Calculated properties

| crystal | space group | theory | result |
|---|---|---|---|
| K$_3$Ag$_2$O$_4$ | #63 | r2SCAN | effective mass of holes in the c direction 3.1 mₑ |
| BaCaTiO4 | P21/m | r2SCAN | b-axis hole mass m$_h$,b 1.4 mₑ; effective mass of holes in the a direction 15 mₑ |
| BaSrCrO$_4$ | #11 | r²SCAN+U | b-axis hole mass m$_h$,b 31 mₑ; hole effective mass m$_h$* at 6° from [100] 36 mₑ |
| Ba$_2$Sc$_2$(B$_2$O$_5$)(BO$_3$)$_2$ | #15 | r2SCAN | hole effective mass m$_h$* at 6° from [100] 1.9 mₑ; b-axis hole mass m$_h$,b 3.5 mₑ; m$_h$* (6° from c*) 11 mₑ |
| ordered Ge$_{0.5}$Si$_{0.5}$ | #164 | r2SCAN | ab-plane hole mass 0.28 mₑ; effective mass of holes in the c direction 0.53 mₑ |
| AmMo(PO4)2 | C2/m | r²SCAN+U | hole effective mass m$_h$* at 2° from [100] 6.5 mₑ; b-axis hole mass m$_h$,b 14 mₑ; m$_h$* (2° from c*) 19 mₑ |
| BaSn$_2$P$_2$ | #105 | r²SCAN+rVV10 | ab-plane hole mass 0.52 mₑ; effective mass of holes in the c direction 2.6 mₑ |
| FrHo$_5$S$_8$ | #12 | r²SCAN+rVV10 | m$_h$* (⊥ bc plane) 0.97 mₑ; b-axis hole mass m$_h$,b 1.0 mₑ; effective mass of holes in the c direction 3.7 mₑ |
| K$_2$AuH$_5$ | #107 | r2SCAN | ab-plane hole mass 5.5 mₑ; effective mass of holes in the c direction 1.2 mₑ |
| NaLiSe | #62 | r2SCAN | effective mass of holes in the a direction 0.63 mₑ; effective mass of holes in the c direction 1.9 mₑ; b-axis hole mass m$_h$,b 3.2 mₑ |
| FrTl$_3$Cl$_8$ | #164 | r²SCAN+rVV10 | ab-plane hole mass 7.8 mₑ |
| KTlIn$_2$Br$_4$ | #10 | r²SCAN+rVV10 | m$_h$* (⊥ ab plane) 0.36 mₑ; effective mass of holes in the a direction 0.37 mₑ; b-axis hole mass m$_h$,b 0.37 mₑ |
| CsIn$_2$AcBr$_6$ | #146 | r²SCAN+rVV10 | ab-plane hole mass 2.1 mₑ; effective mass of holes in the c direction 18 mₑ |
| C$_{22}$H$_{24}$Cd$_2$N$_6$O$_{14}$ | #2 | r²SCAN+rVV10 | hole effective mass m$_h$* at 16° from [100] 12 mₑ; effective mass of holes in a direction inclined at 14° to [1−1−1] 25 mₑ |
| Pb$_3$Bi$_2$Te$_6$ | #166 | r²SCAN+rVV10 | ab-plane hole mass 0.16 mₑ; effective mass of holes in the c direction 1.3 mₑ |
| Mn$_3$O$_2$(BO$_3$) | #55 | r²SCAN+U | b-axis hole mass m$_h$,b 6.8 mₑ; effective mass of holes in the a direction 12 mₑ; effective mass of holes in the c direction 26 mₑ |
| Ca2CeF8 | C2/m | r2SCAN | effective mass of holes in a direction inclined at 26° to [101] 8.6 mₑ; b-axis hole mass m$_h$,b 15 mₑ; effective mass of holes in a direction inclined at 23° to [10−1] 50 mₑ |
| Na4Fe3AlO8 | P1 | r²SCAN+U | hole effective mass m$_h$* at 12° from [100] 7.4 mₑ; hole effective mass at 12° from the normal to the ac plane 9.3 mₑ; m$_h$* (2° from c*) 39 mₑ |
| InGeSbO$_6$ | #102 | r2SCAN | ab-plane hole mass 1.6 mₑ; effective mass of holes in the c direction 2.1 mₑ |
| Ba$_4$Ga(CN$_2$)N$_3$ | #14 | r2SCAN | effective mass of holes in the c direction 1.1 mₑ; b-axis hole mass m$_h$,b 1.3 mₑ |
| TaMo2O8 | Cm | r²SCAN+U | hole effective mass m$_h$* at 8° from [100] 2.0 mₑ; b-axis hole mass m$_h$,b 3.3 mₑ; m$_h$* (8° from c*) 7.4 mₑ |
| ordered Ba$_{0.5}$Ca$_{0.5}$I$_2$ | #10 | r²SCAN+rVV10 | hole effective mass m$_h$* at 3° from the (100) normal 0.50 mₑ; m$_h$* (3° from c) 1.9 mₑ; b-axis hole mass m$_h$,b 1.9 mₑ |
| CdAl$_4$P$_4$Se | #160 | r2SCAN | ab-plane hole mass 0.81 mₑ; effective mass of holes in the c direction 14 mₑ |
| C$_{14}$H$_6$Cl$_2$F$_4$N$_6$ | #14 | r²SCAN+rVV10 | m$_h$* (⊥ ab plane) 0.76 mₑ; b-axis hole mass m$_h$,b 24 mₑ; effective mass of holes in the a direction 50 mₑ |